Computed values

Task: estimate the r2SCAN+rVV10 result for rock salt lanthanum phosphide (LaP).
Answer: vibrational entropy at 50 K 6.4 J/(mol K), vibrational entropy at 100 K 22.4 J/(mol K), vibrational entropy at 200 K 49.2 J/(mol K), vibrational entropy at 298 K 67.4 J/(mol K), vibrational entropy at 600 K 101.2 J/(mol K) and vibrational entropy at 1000 K 126.4 J/(mol K)

Q: What does r²SCAN give for NiAuAl (space group I4mm)?
A: The formation energy relative to the convex hull is 85 meV/atom, the cohesive energy of the solid is 4.26 eV/atom, the density of states at the Fermi energy is 0.36 per eV per atom, the Sommerfeld parameter γ from the bare DOS at E_F is 2.58 mJ/(mol K²), the mass per unit volume is 11.4 g/cc and the formation enthalpy with spin-orbit coupling is -0.380 eV/atom.